Compound  Space group  Theory  Remark  Result
GeSi7  Pm  r2SCAN meta-GGA  -  cell volume V 163.5 Å³; number of formula units Z 1
fcc niobium metal  -  GFN1-xTB (tight binding)  -  cell volume V (4 atoms) 76.52 Å³
PtGeF4  Pmn21  DFT (PBEsol)  doubtful  cell volume V (12 atoms) 174.4 Å³
Ni$_{6}$BSn$_{2}$  Fm$\bar{3}$m  HSE06 hybrid DFT  -  cell volume V (Z = 4) 428.7 Å³
VPt$_{2}$  I4/mmm  DFT-LDA  -  cell volume V (Z = 2) 85.76 Å³
hcp palladium  P6$_{3}$/mmc  PET-OMAD-S (machine-learned potential)  -  cell volume V (2 atoms) 29.20 Å³
As2S5  Fdd2  r²SCAN+rVV10  -  cell volume V 1542 Å³; number of atoms in the cell 56
PbZnS$_{2}$  P3m1  r²SCAN+rVV10  -  cell volume V 102.7 Å³; number of formula units Z 1; volume per atom 25.69 Å³
trigonal magnesium antimonide  -  vdW-DF3-opt2  -  cell volume V (5 atoms) 130.6 Å³; volume per atom 26.11 Å³
HfSi$_{4}$C$_{5}$  P3m1  PET-OMat-S (machine-learned potential)  -  cell volume V 115.8 Å³; number of formula units Z 1
LuCrF$_{6}$  Imma  r²SCAN+U  -  cell volume V (32 atoms) 640.3 Å³
LiInGeS$_{4}$  Imma  r²SCAN+rVV10  -  cell volume V 551.0 Å³; number of atoms in the cell 28
Pt4ZnAl3  I4/mmm  r2SCAN meta-GGA  -  cell volume V 228.6 Å³; number of formula units Z 2
Sr$_{3}$FeBi$_{2}$O$_{9}$  P$\bar{3}$m1  SevenNet-0 (machine-learned potential)  -  cell volume V (Z = 1) 222.1 Å³
GeCdZn2O4  Pm  optB88-vdW  -  cell volume V (8 atoms) 105.7 Å³
AgIr(SO4)2  C2/m  r²SCAN+rVV10  -  cell volume V 292.1 Å³; number of atoms in the cell 24; volume per atom 12.17 Å³